Simulation summary

We ran r2SCAN, from the optical spectrum on CaBe2Ge2 [P4/nmm] and found that its plasma energy of the free electrons is 5.35 eV.
When Ca4O3Se [No. 221] is calculated with PBEsol, the hole mass (harmonic mean over directions) is 0.568 m_e, the shear modulus (Hill average) is 57.69 GPa, the Young's modulus (Hill average) is 140.1 GPa, the highest zone-centre vibration of the computed cell is 412.5 cm⁻¹, the Poisson's ratio (Hill average) is 0.214 and the longitudinal speed of sound in a polycrystal is 6.751 km/s.
We ran PBEsol on La2FeAlO6 [Fm-3m] (at 5 GPa) and found that its largest spin moment on one atom is 0.870 μB.
We ran PBE on CdGeLi2O4 [No. 31] and found that its net moment is 0.00 μB per atom.